DFT results

Crystal	Space group	Case	Method	Static permittivity	expt.
ZnIrF$_{6}$	P$\bar{3}$1c	-	r2SCAN and HSE06	5.8	-
K2NaTlI4	P2/m	-	DFT (r2SCAN)	7.8	-
AgGaSe$_{2}$ (silver gallium selenide)	P4$_{2}$/m	-	DFT (PBEsol)	6.8	AgGaSe2 (I-42d): static permittivity 8.94 (in the basal plane, 300 K, infrared)
Ba$_{2}$MgBiSb	Cmc2$_{1}$	-	r2SCAN and r2SCAN+rVV10	15.6	-
Cu$_{2}$WO$_{4}$	P$\bar{1}$	-	DFT (r2SCAN)	11.7	-
KHI$_{2}$	I4/mcm	under biaxial strain of -1.5% in the (001) plane	DFT (r2SCAN)	9.2	-
Ni$_{2}$SiO$_{4}$ (nickel orthosilicate)	Pnma	-	r2SCAN+U and HSE06	7.2	static permittivity 7.04 (olivine, ceramic, microwave frequency, 95.7% dense, Hakki-Coleman resonator)
CsRb2AgF4	Imm2	-	DFT (PBEsol)	8.5	-